Q: What does MACE-MPA-0 (machine-learned potential) give for SnGe3Si6 in R3m (-1.2% biaxial strain in the (0001) plane)?
A: The frequency of the lowest Γ-point optical mode (negative values denote imaginary frequencies) is 48.22 1/cm.

Task: estimate the HSE06+D3 result for ε-InSe in No. 187 (+1.5% [11$\bar{2}$0] uniaxial strain, lateral dimensions fixed).
Answer: frequency of the lowest Γ-point optical mode (negative values denote imaginary frequencies) 11.58 1/cm

Task: estimate the r²SCAN result for Ni$_2$IrNb$_3$ in No. 123 (fixed Nb$_3$IrPt$_2$ cell).
Answer: frequency of the lowest Γ-point optical mode (negative values denote imaginary frequencies) 65.84 1/cm

Task: estimate the PET-OMat-S (machine-learned potential) result for Cd$_4$Se$_3$Te in No. 160.
Answer: frequency of the lowest Γ-point optical mode (negative values denote imaginary frequencies) 24.92 1/cm

Q: What does r²SCAN give for AlCuIrMg in No. 216?
A: The frequency of the lowest Γ-point optical mode (negative values denote imaginary frequencies) is 128.7 1/cm, the electron-phonon mass enhancement parameter λ is 0.258 and the electron MFP at 300 K is 18.08 nm.

Task: estimate the SevenNet-0 (machine-learned potential) result for Hg$_2$Ca$_3$P$_4$ in No. 12 (fixed Ca$_3$Zn$_2$P$_4$ cell).
Answer: frequency of the lowest Γ-point optical mode (negative values denote imaginary frequencies) 48.92 1/cm

Q: What does bond-order (force field) give for Cd$_3$Se$_2$Te in No. 156 ((0001) in-plane biaxial strain of +3%, no out-of-plane cell relaxation)?
A: The frequency of the lowest Γ-point optical mode (negative values denote imaginary frequencies) is 26.70 1/cm.

Q: What does BEEF-vdW give for graphite (C) in No. 194 (remark: doubtful: it relaxed to a cell whose proportions differ from the given one's by over 8%)?
A: The frequency of the lowest Γ-point optical mode (negative values denote imaginary frequencies) is 26.82 1/cm.

Q: What does PET-OMAD-S+D3(BJ) (machine-learned potential) give for BF$_2$ in No. 14?
A: The frequency of the lowest Γ-point optical mode (negative values denote imaginary frequencies) is 42.06 1/cm.

Task: estimate the SevenNet-l3i5 (machine-learned potential) result for Zn$_2$Ag$_2$Eu in No. 139 (fixed CaAg$_2$Zn$_2$ cell).
Answer: frequency of the lowest Γ-point optical mode (negative values denote imaginary frequencies) 72.53 1/cm

Q: What does HSE06 give for NiRh$_2$Hf in No. 123?
A: The frequency of the lowest Γ-point optical mode (negative values denote imaginary frequencies) is 137.9 1/cm.

Q: What does PET-OMAD-S (machine-learned potential) give for Ti$_3$C$_2$Ga in No. 194?
A: The frequency of the lowest Γ-point optical mode (negative values denote imaginary frequencies) is 75.44 1/cm.

Task: estimate the MACE-MPA-0 (machine-learned potential) result for GaIn$_4$P$_5$ in No. 82 (-4.5% [100] uniaxial strain).
Answer: frequency of the lowest Γ-point optical mode (negative values denote imaginary frequencies) 72.82 1/cm

Q: What does PBEsol give for ZnCd$_2$CaS$_4$ in No. 160 (fixed CaCd$_2$ZnSe$_4$ cell)?
A: The frequency of the lowest Γ-point optical mode (negative values denote imaginary frequencies) is 35.60 1/cm.

Q: What does PBEsol give for In$_2$AlMnCa in No. 123 (remark: not the ground state; doubtful)?
A: The frequency of the lowest Γ-point optical mode (negative values denote imaginary frequencies) is 44.86 1/cm.

Task: estimate the PBEsol result for Pt3CuAl2 in P3m1 (+3.6% biaxial strain in the (0001) plane).
Answer: frequency of the lowest Γ-point optical mode (negative values denote imaginary frequencies) 36.65 1/cm